Computed values

Compound  Symmetry  Case  Functional  Remark  Result
monoclinic ThZr2F12  C2/m  n-type carriers  HSE06 with spin–orbit coupling  -  Seebeck coefficient at 600 K and a carrier concentration of 1e+18 cm⁻³ -704 μV/K; Seebeck coefficient at 600 K and a carrier concentration of 1e+19 cm⁻³ -505 μV/K; Seebeck coefficient at 600 K and a carrier concentration of 1e+20 cm⁻³ -308 μV/K; Seebeck coefficient at 600 K and a carrier concentration of 1e+21 cm⁻³ -113 μV/K
Mg2Nb2O7  C2/m  holes  HSE06 with spin–orbit coupling  -  Seebeck coefficient at 600 K and a carrier concentration of 1e+18 cm⁻³ 690 μV/K; Seebeck coefficient at 600 K and a carrier concentration of 1e+19 cm⁻³ 492 μV/K; Seebeck coefficient at 600 K and a carrier concentration of 1e+20 cm⁻³ 299 μV/K; Seebeck coefficient at 600 K and a carrier concentration of 1e+21 cm⁻³ 136 μV/K
orthorhombic YAuO3  Pbcm  n-type carriers  r2SCAN with spin–orbit coupling  -  Seebeck coefficient at 600 K and a carrier concentration of 1e+18 cm⁻³ -796 μV/K; Seebeck coefficient at 600 K and a carrier concentration of 1e+19 cm⁻³ -598 μV/K; Seebeck coefficient at 600 K and a carrier concentration of 1e+20 cm⁻³ -400 μV/K; Seebeck coefficient at 600 K and a carrier concentration of 1e+21 cm⁻³ -203 μV/K
orthorhombic CaTi2SnO6  Amm2  n-type carriers  HSE06 with spin–orbit coupling  -  Seebeck coefficient at 600 K and a carrier concentration of 1e+18 cm⁻³ -684 μV/K; Seebeck coefficient at 600 K and a carrier concentration of 1e+19 cm⁻³ -486 μV/K; Seebeck coefficient at 600 K and a carrier concentration of 1e+20 cm⁻³ -288 μV/K; Seebeck coefficient at 600 K and a carrier concentration of 1e+21 cm⁻³ -99 μV/K
KNO2  Cm  electrons  HSE06 with spin–orbit coupling  The electrons are so heavy that they may hop rather than move in bands, which the calculation assumes  Seebeck coefficient at 600 K and a carrier concentration of 1e+18 cm⁻³ -840 μV/K; Seebeck coefficient at 600 K and a carrier concentration of 1e+19 cm⁻³ -642 μV/K; Seebeck coefficient at 600 K and a carrier concentration of 1e+20 cm⁻³ -444 μV/K; Seebeck coefficient at 600 K and a carrier concentration of 1e+21 cm⁻³ -245 μV/K
rhombohedral Rb3(B12H12)Br  R-3m  hole carriers  HSE06 with spin–orbit coupling  -  Seebeck coefficient at 600 K and a carrier concentration of 1e+18 cm⁻³ 765 μV/K; Seebeck coefficient at 600 K and a carrier concentration of 1e+19 cm⁻³ 567 μV/K; Seebeck coefficient at 600 K and a carrier concentration of 1e+20 cm⁻³ 368 μV/K; Seebeck coefficient at 600 K and a carrier concentration of 1e+21 cm⁻³ 169 μV/K
orthorhombic Ca2Ge  Pnma  n-type carriers  r2SCAN with spin–orbit coupling  The undoped crystal's own electrons and holes change the coefficient by 10 μV/K or more up to 10¹⁸ per cm³ at 600 K and up to 10¹⁹ at 900 K, and the second set's often at heavier doping and lower temperature too. Those values hang on the gap, and on giving electrons and holes the same relaxation time. r2SCAN usually makes a gap too narrow. HSE06 gives these bands a gap of 0.74 eV  Seebeck coefficient at 600 K and a carrier concentration of 1e+18 cm⁻³ -487 μV/K; Seebeck coefficient at 600 K and a carrier concentration of 1e+19 cm⁻³ -306 μV/K; Seebeck coefficient at 600 K and a carrier concentration of 1e+20 cm⁻³ -161 μV/K; Seebeck coefficient at 600 K and a carrier concentration of 1e+21 cm⁻³ -80 μV/K
hexagonal Ba3Pt2ZrO9  P6_3/mmc  hole carriers  r2SCAN with spin–orbit coupling  -  Seebeck coefficient at 600 K and a carrier concentration of 1e+18 cm⁻³ 774 μV/K; Seebeck coefficient at 600 K and a carrier concentration of 1e+19 cm⁻³ 576 μV/K; Seebeck coefficient at 600 K and a carrier concentration of 1e+20 cm⁻³ 378 μV/K; Seebeck coefficient at 600 K and a carrier concentration of 1e+21 cm⁻³ 181 μV/K
scheelite-type SrCrO4  -  hole carriers  r2SCAN with spin–orbit coupling  -  Seebeck coefficient at 600 K and a carrier concentration of 1e+18 cm⁻³ 820 μV/K; Seebeck coefficient at 600 K and a carrier concentration of 1e+19 cm⁻³ 622 μV/K; Seebeck coefficient at 600 K and a carrier concentration of 1e+20 cm⁻³ 424 μV/K; Seebeck coefficient at 600 K and a carrier concentration of 1e+21 cm⁻³ 229 μV/K
SrYAgTe2S  Cmcm  holes  r2SCAN with spin–orbit coupling  The undoped crystal's own electrons and holes change the coefficient by 10 μV/K or more up to 10¹⁸ per cm³ at 900 K, and the second set's often at heavier doping and lower temperature too. Those values hang on the gap, and on giving electrons and holes the same relaxation time. r2SCAN usually makes a gap too narrow. HSE06 gives these bands a gap of 1.39 eV  Seebeck coefficient at 600 K and a carrier concentration of 1e+18 cm⁻³ 565 μV/K; Seebeck coefficient at 600 K and a carrier concentration of 1e+19 cm⁻³ 369 μV/K; Seebeck coefficient at 600 K and a carrier concentration of 1e+20 cm⁻³ 189 μV/K; Seebeck coefficient at 600 K and a carrier concentration of 1e+21 cm⁻³ 53 μV/K
orthorhombic BiInTe  Pnma  n-type carriers  r2SCAN with spin–orbit coupling  The undoped crystal's own electrons and holes change the coefficient by 10 μV/K or more up to 10¹⁹ per cm³ at 600 K and up to 10¹⁹ at 900 K, and the second set's often at heavier doping and lower temperature too. Those values hang on the gap, and on giving electrons and holes the same relaxation time. r2SCAN usually makes a gap too narrow. HSE06 gives these bands a gap of 0.37 eV  Seebeck coefficient at 600 K and a carrier concentration of 1e+18 cm⁻³ -174 μV/K; Seebeck coefficient at 600 K and a carrier concentration of 1e+19 cm⁻³ -280 μV/K; Seebeck coefficient at 600 K and a carrier concentration of 1e+20 cm⁻³ -151 μV/K; Seebeck coefficient at 600 K and a carrier concentration of 1e+21 cm⁻³ -62 μV/K
hexagonal LaPdP  P6_3/mmc  hole carriers  r2SCAN with spin–orbit coupling  The undoped crystal's own electrons and holes change the coefficient by 10 μV/K or more up to 10²⁰ per cm³ at 300 K, up to 10²¹ at 600 K and up to 10²¹ at 900 K, and the second set's often at heavier doping and lower temperature too. Those values, of which some even have their sign reversed, hang on the overlap, and on giving electrons and holes the same relaxation time. r2SCAN can close a real gap. HSE06 gives these bands no gap  Seebeck coefficient at 600 K and a carrier concentration of 1e+20 cm⁻³ -5 μV/K; Seebeck coefficient at 600 K and a carrier concentration of 1e+21 cm⁻³ 17 μV/K
hexagonal BaYGe4N7  P6_3mc  n-type carriers  r2SCAN with spin–orbit coupling  -  Seebeck coefficient at 600 K and a carrier concentration of 1e+18 cm⁻³ -414 μV/K; Seebeck coefficient at 600 K and a carrier concentration of 1e+19 cm⁻³ -223 μV/K; Seebeck coefficient at 600 K and a carrier concentration of 1e+20 cm⁻³ -77 μV/K
orthorhombic TiS3  Cmcm  hole carriers  r2SCAN with spin–orbit coupling  The undoped crystal's own electrons and holes change the coefficient by 10 μV/K or more up to 10¹⁹ per cm³ at 600 K and up to 10¹⁹ at 900 K, and the second set's often at heavier doping and lower temperature too. Those values hang on the gap, and on giving electrons and holes the same relaxation time. r2SCAN usually makes a gap too narrow. HSE06 gives these bands a gap of 1.00 eV  Seebeck coefficient at 600 K and a carrier concentration of 1e+18 cm⁻³ 175 μV/K; Seebeck coefficient at 600 K and a carrier concentration of 1e+19 cm⁻³ 357 μV/K; Seebeck coefficient at 600 K and a carrier concentration of 1e+20 cm⁻³ 193 μV/K; Seebeck coefficient at 600 K and a carrier concentration of 1e+21 cm⁻³ 90 μV/K
CaCu2O2  I41/amd  electrons  r2SCAN with spin–orbit coupling  -  Seebeck coefficient at 600 K and a carrier concentration of 1e+18 cm⁻³ -416 μV/K; Seebeck coefficient at 600 K and a carrier concentration of 1e+19 cm⁻³ -226 μV/K; Seebeck coefficient at 600 K and a carrier concentration of 1e+20 cm⁻³ -82 μV/K
wurtz-stannite Cu2HgSiS4  -  hole carriers  r2SCAN with spin–orbit coupling  The undoped crystal's own electrons and holes change the coefficient by 10 μV/K or more up to 10¹⁸ per cm³ at 600 K and up to 10¹⁹ at 900 K, and the second set's often at heavier doping and lower temperature too. Those values, of which some even have their sign reversed, hang on the gap, and on giving electrons and holes the same relaxation time. r2SCAN usually makes a gap too narrow. HSE06 gives these bands a gap of 1.64 eV  Seebeck coefficient at 600 K and a carrier concentration of 1e+18 cm⁻³ 678 μV/K; Seebeck coefficient at 600 K and a carrier concentration of 1e+19 cm⁻³ 492 μV/K; Seebeck coefficient at 600 K and a carrier concentration of 1e+20 cm⁻³ 302 μV/K; Seebeck coefficient at 600 K and a carrier concentration of 1e+21 cm⁻³ 145 μV/K
spinel CdIn2S4  -  n-type carriers  HSE06 with spin–orbit coupling  -  Seebeck coefficient at 600 K and a carrier concentration of 1e+18 cm⁻³ -338 μV/K; Seebeck coefficient at 600 K and a carrier concentration of 1e+19 cm⁻³ -157 μV/K; Seebeck coefficient at 600 K and a carrier concentration of 1e+20 cm⁻³ -49 μV/K
GaAl(BO3)2  R-3  holes  HSE06 with spin–orbit coupling  -  Seebeck coefficient at 600 K and a carrier concentration of 1e+18 cm⁻³ 795 μV/K; Seebeck coefficient at 600 K and a carrier concentration of 1e+19 cm⁻³ 597 μV/K; Seebeck coefficient at 600 K and a carrier concentration of 1e+20 cm⁻³ 400 μV/K; Seebeck coefficient at 600 K and a carrier concentration of 1e+21 cm⁻³ 216 μV/K
monoclinic LaY3O6  C2  hole carriers  HSE06 with spin–orbit coupling  The holes are so heavy that they may hop rather than move in bands, which the calculation assumes  Seebeck coefficient at 600 K and a carrier concentration of 1e+18 cm⁻³ 765 μV/K; Seebeck coefficient at 600 K and a carrier concentration of 1e+19 cm⁻³ 566 μV/K; Seebeck coefficient at 600 K and a carrier concentration of 1e+20 cm⁻³ 368 μV/K; Seebeck coefficient at 600 K and a carrier concentration of 1e+21 cm⁻³ 174 μV/K
trigonal La6ZnGe2S14  P3  n-type carriers  HSE06 with spin–orbit coupling  -  Seebeck coefficient at 600 K and a carrier concentration of 1e+18 cm⁻³ -604 μV/K; Seebeck coefficient at 600 K and a carrier concentration of 1e+19 cm⁻³ -406 μV/K; Seebeck coefficient at 600 K and a carrier concentration of 1e+20 cm⁻³ -211 μV/K
monoclinic SrTaF7  P2_1/m  n-type carriers  HSE06 with spin–orbit coupling  The electrons are so heavy that they may hop rather than move in bands, which the calculation assumes  Seebeck coefficient at 600 K and a carrier concentration of 1e+18 cm⁻³ -836 μV/K; Seebeck coefficient at 600 K and a carrier concentration of 1e+19 cm⁻³ -638 μV/K; Seebeck coefficient at 600 K and a carrier concentration of 1e+20 cm⁻³ -439 μV/K; Seebeck coefficient at 600 K and a carrier concentration of 1e+21 cm⁻³ -239 μV/K
orthorhombic HfSnO4  Cmmm  n-type carriers  r2SCAN with spin–orbit coupling  -  Seebeck coefficient at 600 K and a carrier concentration of 1e+18 cm⁻³ -455 μV/K; Seebeck coefficient at 600 K and a carrier concentration of 1e+19 cm⁻³ -261 μV/K; Seebeck coefficient at 600 K and a carrier concentration of 1e+20 cm⁻³ -99 μV/K
rhombohedral Pb8Zn(BO3)6  R-3  hole carriers  HSE06 with spin–orbit coupling  -  Seebeck coefficient at 600 K and a carrier concentration of 1e+18 cm⁻³ 722 μV/K; Seebeck coefficient at 600 K and a carrier concentration of 1e+19 cm⁻³ 524 μV/K; Seebeck coefficient at 600 K and a carrier concentration of 1e+20 cm⁻³ 327 μV/K; Seebeck coefficient at 600 K and a carrier concentration of 1e+21 cm⁻³ 142 μV/K
cubic ZnIn2S4  -  n-type carriers  HSE06 with spin–orbit coupling  -  Seebeck coefficient at 600 K and a carrier concentration of 1e+18 cm⁻³ -359 μV/K; Seebeck coefficient at 600 K and a carrier concentration of 1e+19 cm⁻³ -182 μV/K; Seebeck coefficient at 600 K and a carrier concentration of 1e+20 cm⁻³ -117 μV/K
orthorhombic La4N2S3  Pnnm  n-type carriers  r2SCAN with spin–orbit coupling  -  Seebeck coefficient at 600 K and a carrier concentration of 1e+18 cm⁻³ -606 μV/K; Seebeck coefficient at 600 K and a carrier concentration of 1e+19 cm⁻³ -408 μV/K; Seebeck coefficient at 600 K and a carrier concentration of 1e+20 cm⁻³ -218 μV/K; Seebeck coefficient at 600 K and a carrier concentration of 1e+21 cm⁻³ -62 μV/K
orthorhombic Sr2PtO3  Immm  n-type carriers  r2SCAN with spin–orbit coupling  The undoped crystal's own electrons and holes change the coefficient by 10 μV/K or more up to 10¹⁸ per cm³ at 600 K and up to 10¹⁹ at 900 K, and the second set's often at heavier doping and lower temperature too. Those values hang on the gap, and on giving electrons and holes the same relaxation time. r2SCAN usually makes a gap too narrow. HSE06 gives these bands a gap of 1.98 eV  Seebeck coefficient at 600 K and a carrier concentration of 1e+18 cm⁻³ -471 μV/K; Seebeck coefficient at 600 K and a carrier concentration of 1e+19 cm⁻³ -476 μV/K; Seebeck coefficient at 600 K and a carrier concentration of 1e+20 cm⁻³ -284 μV/K; Seebeck coefficient at 600 K and a carrier concentration of 1e+21 cm⁻³ -90 μV/K
pentahydroborite (CaB2O(OH)6·2H2O)  -  hole carriers  HSE06 with spin–orbit coupling  The holes are so heavy that they may hop rather than move in bands, which the calculation assumes  Seebeck coefficient at 600 K and a carrier concentration of 1e+18 cm⁻³ 786 μV/K; Seebeck coefficient at 600 K and a carrier concentration of 1e+19 cm⁻³ 588 μV/K; Seebeck coefficient at 600 K and a carrier concentration of 1e+20 cm⁻³ 390 μV/K; Seebeck coefficient at 600 K and a carrier concentration of 1e+21 cm⁻³ 191 μV/K
tetragonal NbO2  I4_1/a  n-type carriers  r2SCAN with spin–orbit coupling  The undoped crystal's own electrons and holes change the coefficient by 10 μV/K or more up to 10¹⁹ per cm³ at 600 K and up to 10²⁰ at 900 K, and the second set's often at heavier doping and lower temperature too. Those values hang on the gap, and on giving electrons and holes the same relaxation time. r2SCAN usually makes a gap too narrow. HSE06 gives these bands a gap of 1.27 eV  Seebeck coefficient at 600 K and a carrier concentration of 1e+18 cm⁻³ -394 μV/K; Seebeck coefficient at 600 K and a carrier concentration of 1e+19 cm⁻³ -434 μV/K; Seebeck coefficient at 600 K and a carrier concentration of 1e+20 cm⁻³ -270 μV/K; Seebeck coefficient at 600 K and a carrier concentration of 1e+21 cm⁻³ -112 μV/K
Zn2GaPN4  I-4  holes  HSE06 with spin–orbit coupling  -  Seebeck coefficient at 600 K and a carrier concentration of 1e+18 cm⁻³ 736 μV/K; Seebeck coefficient at 600 K and a carrier concentration of 1e+19 cm⁻³ 538 μV/K; Seebeck coefficient at 600 K and a carrier concentration of 1e+20 cm⁻³ 343 μV/K; Seebeck coefficient at 600 K and a carrier concentration of 1e+21 cm⁻³ 171 μV/K
Cs2PtF6  P-3m1  holes  r2SCAN with spin–orbit coupling  The holes are so heavy that they may hop rather than move in bands, which the calculation assumes  Seebeck coefficient at 600 K and a carrier concentration of 1e+18 cm⁻³ 807 μV/K; Seebeck coefficient at 600 K and a carrier concentration of 1e+19 cm⁻³ 608 μV/K; Seebeck coefficient at 600 K and a carrier concentration of 1e+20 cm⁻³ 409 μV/K; Seebeck coefficient at 600 K and a carrier concentration of 1e+21 cm⁻³ 204 μV/K
monoclinic Na2PdF4  P2_1/c  hole carriers  HSE06 with spin–orbit coupling  -  Seebeck coefficient at 600 K and a carrier concentration of 1e+18 cm⁻³ 782 μV/K; Seebeck coefficient at 600 K and a carrier concentration of 1e+19 cm⁻³ 584 μV/K; Seebeck coefficient at 600 K and a carrier concentration of 1e+20 cm⁻³ 385 μV/K; Seebeck coefficient at 600 K and a carrier concentration of 1e+21 cm⁻³ 183 μV/K
SrCa2O3  P-3m1  holes  HSE06 with spin–orbit coupling  -  Seebeck coefficient at 600 K and a carrier concentration of 1e+18 cm⁻³ 754 μV/K; Seebeck coefficient at 600 K and a carrier concentration of 1e+19 cm⁻³ 556 μV/K; Seebeck coefficient at 600 K and a carrier concentration of 1e+20 cm⁻³ 360 μV/K; Seebeck coefficient at 600 K and a carrier concentration of 1e+21 cm⁻³ 181 μV/K